r2SCAN+rVV10 predicts that Gd(NO₃)₃·6H₂O in P1̄ has a gadolinium electric field gradient (Vzz) of -8.48 ×10²¹ V/m², a Gd quadrupolar asymmetry parameter ηQ of 0.81, a magnitude of CQ(Gd) of 260 MHz and a highest zero-field quadrupole resonance frequency of the Gd nuclei of 144 MHz.
DFT (r2SCAN) gives Pd₅InP in P4/mmm a plasma energy ħω_p of 3.40 eV, an rms Fermi velocity ⟨v_F²⟩^(1/2) of 6.74 ×10⁵ m/s, a resistivity–mean free path product (ρλ) of 29.9 ×10⁻¹⁶ Ω m², a ħω_p,min of 3.16 eV, a largest principal value of ωp of 3.84 eV and a product of bulk resistivity and mean free path (ρ0λ) along the optimal axis of 22.3 ×10⁻¹⁶ Ω m².
DFT (r2SCAN) gives SrLaAgSn in F4̄3m a D(EF) with spin-orbit interaction of 0.25 per eV per atom.
r2SCAN + SOC predicts that Rb₄InAsCl₁₂ in P4/mmm has a r2SCAN+SOC band gap of 0.74 eV.
DFT (r2SCAN) gives K₃Mo₂O₇Br in P6₃/mmc a B/G of 2.22, a longitudinal wave speed cL of 3.71 km/s, a transverse wave speed cT of 1.97 km/s, a mean sound velocity vm of 2.20 km/s, a Debye temp. of 247 K and a minimum lattice thermal conductivity of 0.60 W/m·K.
DFT (r2SCAN) gives Sn-119 Mossbauer data on Ba₂CuZnSn₂ in P6̄m2 a mean IS (vs. CaSnO₃ or SnO₂) of 1.88 mm/s.
r2SCAN+U predicts that FeCrF6 in R-3 (at 300 K) has a cubic anharmonicity of the forces at classical thermal amplitudes as a percentage of the harmonic term of 18, a percent of heat-carrying phonon scattering due to four-phonon processes of 8 and a wave-like tunneling share of κL in percent of 4.
r2SCAN+rVV10 gives RbSmSe₂ in R3̄m a highest lattice vibrational frequency of 200 1/cm, a frequency of the highest longitudinal optical (LO) mode at the Γ point of 200 1/cm, a mean phonon frequency of 111 1/cm, a Debye temperature from the mean phonon frequency of 213 K, a width of the largest phonon bandgap of 0 1/cm and a vibrational zero-point energy of 20.7 meV/atom.
r2SCAN+U gives Ni₃Cr₁₀O₁₈ in P3̄ an electron mass m* in the basal (ab) plane of 9.6 m0.
rVV10 predicts that Sn₃Ge₂S₅Se₅ in Cm has a bulk modulus K of 36 GPa.
TPSS predicts that Zr₂WRu₃Si₃ in Amm2 (remark: doubtful: it includes the strain energy of another functional's geometry) has a ΔHf of -0.73 eV per atom.
PET-OMat-S (machine-learned potential) gives Hf3Rh2PdAl3 in P-62m a GH of 53.05 GPa, an E_Hill of 141.4 GPa, an elastic stiffness constant C11 of 202.7 GPa, an elastic stiffness constant C12 of 96.38 GPa, an elastic stiffness constant C13 of 126.3 GPa and an elastic stiffness constant C33 of 165.2 GPa.